First-principles data

monoclinic AgTiCl6 [P21, monoclinic] / r2SCAN+U / cell volume V (16 atoms) 526.2 Å³
Zr2RhPd [Amm2] / DFT (r2SCAN) / unit-cell volume 148.2 Å³ / number of formula units Z 2
Ag3GaI6 [C2] / DFT (r2SCAN) / cell volume V 768.2 Å³ / number of formula units Z 2
Li2BaSnTe4 [I-42m] / r2SCAN+rVV10 / unit cell volume (Z = 2) 534.1 Å³ / volume per atom 33.38 Å³
orthorhombic HfTiNbN3 [Imm2, orthorhombic] / DFT (r2SCAN) / volume of the unit cell (Z = 2) 128.2 Å³
tetragonal Ni5GaSi [P4/mmm, tetragonal] / SevenNet-l3i5 (machine-learned potential) / unit cell volume (7 atoms) 83.10 Å³
Ta2Nb3W [R-3m] / mBEEF / conventional cell volume (hexagonal axes, 18 atoms) 319.0 Å³
monoclinic NaLi2I3Br6 [C2/m, monoclinic] / AM05 / unit cell volume (Z = 2) 831.5 Å³
orthorhombic Co5Si3 [Cmmm, orthorhombic] / DFT-PBEsol / volume of the conventional unit cell 164.0 Å³ / number of atoms in the cell 16 / volume per atom 10.25 Å³
trigonal In3RbNa2BiAs [P3m1, trigonal] / DFT (r2SCAN) / unit cell volume 278.3 Å³ / number of atoms in the cell 8
monoclinic Sc3AlN4 [Pm, monoclinic] / r2SCAN+D3(BJ) / cell volume V 99.52 Å³ / number of atoms in the cell 8 / volume per atom 12.44 Å³
monoclinic Mg2HgC3N6 [C2/m, monoclinic] / PET-OMAD-S (machine-learned potential) / cell volume V (Z = 2) 281.8 Å³ / volume per atom 11.74 Å³
cubic KLiO [F-43m, cubic] / DFT (r2SCAN) / cell volume (Z = 4) 195.0 Å³
tetragonal Mg2Rh [P4/mmm, tetragonal] / DFT (r2SCAN) / unit cell volume (Z = 1) 58.32 Å³
tetragonal Pt4Ni [I4/m, tetragonal] / hybrid DFT (HSE06) / cell volume V 146.0 Å³ / number of formula units Z 2 / volume per atom 14.60 Å³
wurtzite GaSb [P63mc] / DFT (r2SCAN) / conventional cell volume 114.7 Å³ / number of atoms in the cell 4